compound  symmetry  system  method  acceptor ionization energy (0/−) [eV]  trap depth Ec − Et (0/−) [eV]
trigonal Bi2Mg2Sr  P-3m1  substitutional Li on the Sr site  HSE06  0.02  1.10